DFT results

Cd1 In2 Lu1 (P4/mmm), element: Cd; r2SCAN, harmonic, at constant volume; harmonic heat capacity CV at 298 K (r2SCAN): 98.0 J/(mol K)
Dy1 La1 O3 (P3m1); PET-OMat, quasi-harmonic to first order, at constant pressure, on a structure that the potential relaxed and DFT didn't; heat capacity at constant pressure at 300 K by a learned potential: 109.0 J/(mol K)
N4 Ti1 Zr3 (Pm3̄m); PET-OMAD-S (machine-learned potential); coefficient of linear expansion at 300 K averaged over the three principal axes: 6.872 ppm/°C; Grüneisen constant γ at 300 K: 1.722; isobaric heat capacity at 300 K: 157.68 J/(mol K); third-law entropy at 298.15 K: 149.68 J/(mol K)
CsCuMoSe4 (I-4), element: Cs; PBEsol, harmonic; edge ratio ν_high/ν_low of the lowest-frequency vibrational band gap calculated with PBEsol (1 if no gap opens): 1.07; ZPE (PBEsol): 26.3 meV/atom; S_vib (298 K, PBEsol): 294.7 J/(mol K); average Cs vibrational frequency (PBEsol): 49 cm^-1; cesium mean force constant ⟨F⟩ calculated with PBEsol: 20 N/m; one-dimensional root mean square displacement of cesium atoms at 0 K (PBEsol): 0.0532 angstrom